First-principles data

Task: estimate the PBEsol result for rock-salt PbSe [Fm-3m].
Answer: volume of the conventional unit cell 227.2 Å³, number of atoms in the cell 8 and volume per atom 28.40 Å³

Task: estimate the r2SCAN+U result for Rb4U3O10 [Cmmm].
Answer: volume of the conventional unit cell (Z = 4) 1184 Å³

Task: estimate the r2SCAN result for LaPbO2Cl [P21/m].
Answer: volume of the conventional unit cell 227.2 Å³, number of atoms in the cell 10 and volume per atom 22.72 Å³

Q: What does PBEsol give for Cs3Sc8Zr3Se16 [R3m]?
A: The volume of the conventional unit cell (hexagonal axes) is 2235 Å³, the number of formula units Z is 3 and the volume per atom is 24.83 Å³.

Task: estimate the r2SCAN result for CuGaI4 [I-4].
Answer: volume of the conventional unit cell 454.2 Å³ and number of formula units Z 2

Task: estimate the MACE-MPA-0 (machine-learned potential) result for Lu2Pb2O7 [Fd-3m].
Answer: volume of the conventional unit cell 1184 Å³ and number of atoms in the cell 88

Q: What does r2SCAN+rVV10 give for In24RhAs7Se24 [Cm]?
A: The volume of the conventional unit cell (Z = 2) is 3221 Å³ and the volume per atom is 28.76 Å³.

Task: estimate the PBE+D3(BJ) result for Cd3Hg2S2Te3 [Cm].
Answer: volume of the conventional unit cell (20 atoms) 622.8 Å³